Simulation summary

Crystal & Symmetry & Theory & Result \\
\hline
Sr3SeO6 & R-3 & DFT-r2SCAN & EFG tensor eigenvalue Vzz for Se -0.026 ×10²¹ V/m²; ηQ(Se) 0.00; EFG tensor eigenvalue Vzz for O 13.9 ×10²¹ V/m²; ηQ(O) 0.13; abs(CQ) for O 8.58 MHz; highest zero-field quadrupole resonance frequency of the O nuclei 2.56 MHz \\
thallium calcium magnesium chloride Tl2CaMgCl6 & C2/m & r2SCAN+rVV10 & EFG tensor eigenvalue Vzz for Tl -3.86 ×10²¹ V/m²; ηQ(Tl) 0.24; EFG tensor eigenvalue Vzz for Ca 0.55 ×10²¹ V/m²; ηQ(Ca) 0.50; abs(CQ) for Ca 0.547 MHz; highest zero-field quadrupole resonance frequency of the Ca nuclei 0.114 MHz \\
Pd8GeBi2 & Immm & DFT-r2SCAN & EFG tensor eigenvalue Vzz for Ge 9.12 ×10²¹ V/m²; ηQ(Ge) 0.22; abs(CQ) for Ge 43.2 MHz; highest zero-field quadrupole resonance frequency of the Ge nuclei 7.18 MHz; EFG tensor eigenvalue Vzz for Bi -22.5 ×10²¹ V/m²; ηQ(Bi) 0.36 \\
GeTe3 & Pmm2 & r2SCAN+rVV10 & EFG tensor eigenvalue Vzz for Ge 2.47 ×10²¹ V/m²; ηQ(Ge) 0.74; abs(CQ) for Ge 11.7 MHz; highest zero-field quadrupole resonance frequency of the Ge nuclei 1.86 MHz \\
intermetallic CaPb3 & Pm-3m & DFT-r2SCAN & EFG tensor eigenvalue Vzz for Ca 0.00 ×10²¹ V/m²; EFG tensor eigenvalue Vzz for Pb 27.0 ×10²¹ V/m²; ηQ(Pb) 0.00 \\
calcium zinc germanide Ca2Zn5Ge3 & P-4m2 & DFT-r2SCAN & EFG tensor eigenvalue Vzz for Ca 0.97 ×10²¹ V/m²; ηQ(Ca) 0.05; abs(CQ) for Ca 0.956 MHz; highest zero-field quadrupole resonance frequency of the Ca nuclei 0.205 MHz \\
K3Mg2NiF9 & P-3m1 & r2SCAN+U & EFG tensor eigenvalue Vzz for Mg 0.016 ×10²¹ V/m²; ηQ(Mg) 0.05; abs(CQ) for Mg 0.075 MHz; highest zero-field quadrupole resonance frequency of the Mg nuclei 0.022 MHz; EFG tensor eigenvalue Vzz for Ni 0.00 ×10²¹ V/m² \\
intermetallic Ce2Pt2Pb & P4/mbm & DFT-r2SCAN & EFG tensor eigenvalue Vzz for Pb 7.43 ×10²¹ V/m² \\